Simulation summary

crystal  symmetry  case  functional  remark  result
Ba2Pd4ZnIn3  P-4m2  -  r2SCAN meta-GGA  -  density of electronic states at εF 0.54 per eV per atom
Sr-Pt-Zn-Cd compound SrPt2ZnCd  I-4m2, tetragonal  -  r2SCAN meta-GGA  -  room-temperature resistivity 14 micro-ohm cm
Sr2RhPuO6  P21/c  -  r²SCAN+U  -  average atomic basin volume of strontium from Bader analysis 16.2 Å^3; average atomic basin volume of rhodium from Bader analysis 11.7 Å^3; average atomic basin volume of plutonium from Bader analysis 14.4 Å^3; average atomic basin volume of oxygen from Bader analysis 12.9 Å^3
La-Cu-Al compound La3Cu2Al3  Cmcm, orthorhombic  -  r2SCAN meta-GGA  -  incompressibility 48 GPa
LiEuSb  Pnma  (100) surface, ending in half a plane of Eu over Li, Sb, Sb, Li, 2 Eu and Li  r²SCAN+rVV10  -  perpendicular relaxation of the outermost europium atoms away from the slab's central plane -0.19 Å
Rb2Tl2Se3 (rubidium thallium selenide)  C2/m, monoclinic  -  r²SCAN+rVV10 shifted to the HSE06 gap  -  photon energy at which the direct absorption coefficient reaches 10 μm⁻¹ 1.20 eV; ideal PCE at 0.5 μm absorber thickness (direct transitions only) 17.3 %
sodium nickel fluoride (NaNiF3)  Pnma, orthorhombic  (100)-oriented surface, terminated by 2 F, with Na beneath  r²SCAN+U  -  on-site magnetic moment μ of the outermost Ni atoms 1.69 μ_B
Zr-Au-In compound ZrAuIn  F-43m, cubic  B-on-In substitution, under the most favorable growth conditions for the defect  r²SCAN with HSE06 band edges  -  formation energy at the VBM for charge state +2 4.33 eV; formation energy at the VBM for charge state +1 4.11 eV; formation energy at the VBM for charge state 0 3.92 eV
Sr8CaP6  R-3  electrons  r²SCAN+SOC  The undoped crystal's own electrons and holes change the coefficient by 10 μV/K or more up to 10¹⁸ per cm³ at 900 K, and the second set's often at heavier doping and lower temperature too. Those values hang on the gap, and on giving electrons and holes the same relaxation time. r2SCAN usually makes a gap too narrow. HSE06 gives these bands a gap of 1.23 eV  600 K Seebeck coefficient when doped to 1e+18 carriers per cubic centimeter -544 uV/K; 600 K Seebeck coefficient when doped to 1e+19 carriers per cubic centimeter -347 uV/K; 600 K Seebeck coefficient when doped to 1e+20 carriers per cubic centimeter -164 uV/K; 600 K Seebeck coefficient when doped to 1e+21 carriers per cubic centimeter -49 uV/K
Ca-Pt-Cu-Al compound Ca2PtCuAl4  Amm2, orthorhombic  -  r2SCAN meta-GGA  -  modulus of rigidity 46.2 GPa; Young's modulus 112 GPa; Poisson's ratio σ 0.21; crystallographic density Dx 4.75 g/cc; hydrostatic bulk modulus 59.6 GPa; universal elastic anisotropy (AU) 0.63
O_i at the TiN(001)/Si(001) interface  -  1.35·10¹⁴ at./cm²  r2SCAN meta-GGA  the contact is strongly strained; an idealized interface; this method failed its lab check  ΔE (interstitial in Si bulk minus main interface site) 1.64 eV; interfacial interstitial energy relative to the main interface site 0.00 eV; ΔE (interstitial in TiN interior minus main interface site) 5.66 eV
UVO5 (uranium vanadium oxide)  Pbcm, orthorhombic  -  r²SCAN+U  -  E_f -2.9 eV per atom
La-Au compound La2Au  R-3m, rhombohedral  constrained to the La2Rh lattice  HSE06 hybrid DFT  -  D(E) averaged from about 0.2 eV below to about 0.2 eV above EF 0.817 states/eV per atom; average Fermi velocity 4.150 10⁵ m/s
niobium monosulfide (NbS)  P-6m2, hexagonal  -  r2SCAN meta-GGA  -  plasma frequency 6.09 eV; r.m.s. Fermi speed 5.91 ×10⁵ m/s; ρλ 8.23 ×10⁻¹⁶ Ω m²; lowest free-carrier plasma energy 5.50 eV; maximum plasma energy ħω_p 7.13 eV; product of resistivity and electron mean free path along the most favourable axis 6.30 ×10⁻¹⁶ Ω m²
silver tetrachloroaurate (AgAuCl4)  C2/c, monoclinic  Au-on-Ag antisite  r²SCAN+rVV10 with HSE06 band edges  -  ε(+1/0) − Ev 0.49 eV; Ec − ε(+1/0) 1.28 eV
magnesium hafnate (MgHfO3)  R-3, rhombohedral  temperature: 300  r2SCAN meta-GGA  -  largest eigenvalue of κ_lat (r2SCAN, phonon BTE, T = 300 K) 9.49 W/mK; isotope-pure κph at T = 300 K, averaged over directions (BTE, r2SCAN) 9.43 W/mK; relative weight of four-phonon processes in the scattering of heat-conducting phonons at 300 K (r2SCAN Boltzmann transport) 5.0 %; phonon mean free path at 50% cumulative lattice thermal conductivity at 300 K (BTE, r2SCAN) 86.3 nm; lattice contribution to the thermal conductivity along a at 300 K (Boltzmann transport, r2SCAN functional) 9.31 W/mK; r2SCAN lattice thermal conductivity κL in the b direction at 300 K from the phonon Boltzmann equation 9.31 W/mK